r2SCAN run on Fe3V2Ge2 (R3m) finished: unit-cell volume (hexagonal axes, 21 atoms) = 258.7 Å³
LDA run on rock salt cesium iodide finished: unit-cell volume (8 atoms) = 420.1 Å³, volume per atom = 52.51 Å³
SevenNet-0 (machine-learned potential) run on 4H-SrMnO3 (P63/mmc) (remark: not the ground state) finished: unit cell volume (Z = 4) = 245.9 Å³
LDA run on Al6GaInP6As2 (Cm) finished: unit cell volume = 675.0 Å³, number of formula units Z = 2, volume per atom = 21.09 Å³
PET-OMat-S (machine-learned potential) run on NbTi3Si4 (Pmmm) finished: volume of the conventional unit cell (Z = 1) = 120.5 Å³
SevenNet-l3i5 (machine-learned potential) run on Be2Pb3S5 (C2/m) finished: unit-cell volume (Z = 2) = 467.0 Å³
r2SCAN run on Lu2MoO6 (C2/c) finished: unit cell volume (72 atoms) = 877.0 Å³
r2SCAN run on KZn4B3O9 (P2/c) finished: unit-cell volume = 430.8 Å³, number of atoms in the cell = 34
r2SCAN run on simple cubic Ge (Pm-3m) finished: conventional cell volume = 19.20 Å³, number of atoms in the cell = 1
r2SCAN run on Gd9Ti6NbO28 (P1) finished: unit cell volume (Z = 1) = 550.4 Å³
PET-OMat-S (machine-learned potential) run on Cd3SSeTe (Cc) finished: conventional cell volume (Z = 4) = 732.8 Å³
HSE06 run on RuHf2Ge (P2_1/m) finished: conventional cell volume (Z = 2) = 147.3 Å³
r2SCAN run on Ga3Fe3Mn2 (Pmmm) finished: unit cell volume = 103.5 Å³, number of atoms in the cell = 8, volume per atom = 12.94 Å³
LDA run on AgIn (Pm) finished: conventional cell volume = 194.7 Å³, number of formula units Z = 5
r2SCAN+rVV10 run on aluminum chloride (C2/m) finished: unit cell volume (16 atoms) = 352.8 Å³
PBEsol run on AlMoN2 (Pmma) finished: unit cell volume (8 atoms) = 74.58 Å³, volume per atom = 9.323 Å³
MACE-MPA-0 (machine-learned potential) run on Ni2VTiSi4 (I4/mmm) finished: cell volume (16 atoms) = 194.5 Å³
PBE run on AlGaInN3 (P3m1) finished: cell volume V = 76.53 Å³, number of formula units Z = 1
MACE-MPA-0 (machine-learned potential) run on BiLaBa2O6 (R-3) finished: unit-cell volume (hexagonal axes, Z = 3) = 527.8 Å³
SevenNet-l3i5 (machine-learned potential) run on thallium carbonate (C2/m) finished: cell volume V (24 atoms) = 491.6 Å³
PBEsol run on Ba2Ge (Fm-3m) finished: volume of the conventional unit cell = 485.1 Å³, number of atoms in the cell = 12
PBEsol run on VLiF4 (Cmmm) finished: unit cell volume (Z = 2) = 129.4 Å³
rev-vdW-DF2 run on SnHf4Se8Te2 (P3m1) finished: unit cell volume = 392.7 Å³, number of atoms in the cell = 15, volume per atom = 26.18 Å³
r2SCAN+rVV10 run on SrNaSb (Pnma) finished: cell volume V (12 atoms) = 378.7 Å³, volume per atom = 31.56 Å³